Compound; Space group; System; Theory; Remark; Result
La3Co4Zn2; C2/m, #12; -; r²SCAN; -; magnetization M 0.0 μ_B/atom
SiSe2 (silicon diselenide); P2_1/c, #14; -; r2SCAN+rVV10; -; "avg. Bader vol. (Si) 8.3 Å3; avg. Bader vol. (Se) 37.5 Å3"
ordered LaGa1.5Al2.5; Ibam, #72; -; r²SCAN; -; "EFG tensor eigenvalue Vzz for La 3.44 ×10²¹ V/m²; asymmetry parameter of the electric field gradient at La 0.08; magnitude of CQ(La) 17.1 MHz; highest La NQR frequency 3.67 MHz"
Nb4Co2C; Fd-3m, #227; -; r²SCAN; -; "plasma frequency 1.85 eV; Fermi-surface rms average of vF 1.60 ×10⁵ m/s; resistivity–mean free path product (ρλ) 26.6 ×10⁻¹⁶ Ω m²; transport spin polarization Pt 32 %"
ZrSi2 (zirconium disilicide); Fddd, #70; -; r²SCAN; -; "imaginary part of the interband dielectric function at 0.5 eV 22; imaginary part of the interband dielectric function at 0.75 eV 18; imaginary part of the interband dielectric function at 1 eV 24; imaginary part of the interband dielectric function at 1.25 eV 23; imaginary part of the interband dielectric function at 1.5 eV 23; imaginary part of the interband dielectric function at 2 eV 24"
NaEuTi2O6; Pmn2_1, #31; -; r²SCAN; -; net magnetization 0.63 T
La2Pt3Zn; Fmmm, #69; -; r²SCAN; -; "density of states at the Fermi energy including spin-orbit interaction 0.61 per eV per atom; SOC-corrected cohesive energy 5.12 eV per atom"
AcPtAl4Si2; P4/mmm, #123; -; r²SCAN; -; "real part of the dielectric constant at a wavelength of 633 nm 9.9; optical dielectric constant (imaginary part, 633 nm) 25"
Lu2CTe; P6_3/mmc, #194; -; r²SCAN; -; "shortest Lu–C distance 2.50 Å; shortest Lu–Te distance 3.04 Å"
Ga4SnO7; Pmn21; O vacancy, site 4b at 0.14 0.18 0.65; HSE06; further charges may be stable; "(0/2+) level relative to the valence band maximum 1.67 eV; (0/2+) level's depth below the conduction band minimum 2.23 eV"
Nb4W3Mo2; P-3m1, #164; -; PBEsol; -; frequency of the lowest Γ-point optical mode (negative values denote imaginary frequencies) 109.2 cm⁻¹
BaNi2In; P63/mmc; -; r²SCAN; -; "volume-specific absorption cross-section σ_abs/V of a small sphere in H₂O (400–700 nm) 26 μm²/μm³; volume-specific absorption cross-section σ_abs/V of a small sphere in H₂O (700–1350 nm) 7.6 μm²/μm³"
Ba4Zn4N; I4/mmm, #139; -; r²SCAN; -; "unscreened free-carrier plasma energy ħω_p 4.03 eV; minimum unscreened ħω_p over polarizations 3.83 eV; energy of the lowest plasmon mode 8.91 eV; plasmonic quality factor −ε1/ε2 at 633 nm 0.12; solar absorptance of an opaque sample 49 %; visible transmittance T_vis at a film thickness of 10 nm 51 %"
P6/mmm YCu5(10-10) on P63mc AlN(10-10), fit 2; -; -; r2SCAN+rVV10; -; "d_min (film–substrate) 2.24 Å; interface dipole barrier -0.473 eV"
In2Ge2S3; P2221; -; r2SCAN+rVV10; -; magnetization M 0.0 μ_B/atom
KCa4Sb3; P4/mmm; -; MACE-MPA-0 (machine-learned potential); -; frequency of the lowest Γ-point optical mode (negative values denote imaginary frequencies) -38.33 cm⁻¹